Within PET-OMat-S (machine-learned potential), LaYN2 (lanthanum yttrium nitride) [P4/mmm] is found to have a conventional cell volume (4 atoms) of 67.24 Å³.
Within vdW-DF-cx, MoWO5 (molybdenum tungsten oxide) [I4mm] is found to have a conventional cell volume of 245.2 Å³ and a number of formula units Z of 2.